r2SCAN+U predicts that Cu1 F8 Na1 Tl2 (space group P-1) has a magnetic moment of 0.00 μB/formula unit.

DFT-PBE gives Al6 Ba2 Ca3 Fe3 (space group R3m) (remark: another spin order may be lower) a magnetic moment of 5.17 μB/formula unit.

DFT-r2SCAN predicts that Ba1 Cu1 O7 Po2 (space group Ama2) has a total spin moment per formula unit of 0.00 μB.

DFT-r2SCAN gives Be1 Mg1 O2 (space group P-4m2) a magnetic moment of 0.00 μB/formula unit.

DFT-PBE gives K4 O3 (space group P4/mbm) a magnetic moment per formula unit of 0.00 μB.

r2SCAN+rVV10 predicts that Ge4As2Te7 (space group R-3m) has a magnetic moment per formula unit of 0.00 μB.

DFT-r2SCAN gives F2 La2 Li1 Lu1 O8 Si2 (space group P-1) a magnetic moment of 0.00 μB/formula unit.

DFT-r2SCAN predicts that Ge1 In1 O3 (space group P-31m) has a total spin moment of 0.00 μB/formula unit.

DFT-r2SCAN gives Mg2 Pd9 V1 (space group P4/mmm) a magnetic moment per formula unit of 0.00 μB.

DFT-r2SCAN gives Ga1 Li1 Pt2 (space group I4/mmm) a total spin moment of 0.00 μB/formula unit.

r2SCAN+rVV10 predicts that Au4 Se3 Tl2 (space group Pmmn) has a total magnetic moment of 0.00 μB/formula unit.

HSE06+D3 gives Ca2 I2 Se1 (space group R-3m) a magnetic moment of 0.00 μB per formula unit.

r2SCAN+rVV10 predicts that Ba2 Na1 O1 (space group R-3m) has a net moment m per formula unit of 0.6 Bohr magnetons.

DFT-r2SCAN predicts that Ba1 Ca1 H5 Rh1 (space group P4/nmm) has a net magnetic moment of 0.00 μB/formula unit.

DFT-PBEsol gives NbNiCo2 (space group P4/mmm) a net magnetic moment of 0.75 μB per formula unit.

DFT-r2SCAN gives Al1 Eu1 Ge2 Pt1 (space group Imm2) (remark: another spin order may be lower) a net moment of 6.81 μB/formula unit.

optB88-vdW predicts that Co1 Cu1 Sr1 Zn1 (space group R3m) has a magnetic moment of 0.39 μB/formula unit.

r2SCAN+rVV10 gives Ba1 K4 P2 Se1 (space group I4/mcm) a magnetic moment of 0.00 μB/formula unit.

DFT-r2SCAN gives O4 Ru1 Ti1 (space group I4₁md) a magnetic moment per formula unit of 0.00 μB.

DFT-PBE predicts that fct FePt has a total moment μ_tot of 3.28 μB per formula unit.

DFT-r2SCAN predicts that Nb6 O11 V3 (space group P-3m1) has a magnetic moment per formula unit of 0.00 μB.

DFT-r2SCAN predicts that Pt3 S3 Se5 V1 (space group Cm) (remark: another spin order may be lower) has a magnetic moment per formula unit of 1.25 μB.

DFT-r2SCAN predicts that Ca2 Sr1 Tl3 (space group P4/mmm) has a net moment m per formula unit of 0.00 Bohr magnetons.

DFT-r2SCAN predicts that Au1 Ba1 Sn3 (space group P4/nmm) has a total spin moment of 0.00 μB/formula unit.

DFT-r2SCAN predicts that Ca2Mg17 (space group R-3m) has a net moment per formula unit of 0.00 μB.

DFT-r2SCAN gives C1 Cl1 La2 (space group R-3m) a total magnetic moment per formula unit of 0.00 μB.

DFT-PBEsol gives ilmenite TiNiO3 (space group R-3) (remark: not the ground state) a total magnetic moment per formula unit of 2.0 μB.

PBEsol+U gives O3 Sr1 V1 (space group P2₁/m) a total spin moment of 1.0 μB/formula unit.

DFT-PBE predicts that Pt9Au3Cd4 (space group Pm) has a total spin moment per formula unit of 0.00 μB.

DFT-r2SCAN gives Ca1 Fe3 Ni1 P12 (space group R-3) a total magnetic moment per formula unit of 0.00 μB.

r2SCAN+rVV10 gives zinc-blende GaP (space group F-43m) a total spin moment of 0.00 μB per formula unit.

AM05 gives gadolinium orthoferrite (GdFeO₃) (remark: in its own antiferromagnetic order) a total spin moment of 0.00 μB/formula unit.